[DFT-PBE] cesium calcium hydride (Cs3Ca2H6) in I4/mmm: total spin moment per formula unit = 0.00 μB
[DFT-r2SCAN] sodium gallium fluoride (Na6GaF12) in R-3: total spin moment per formula unit = 3.00 μB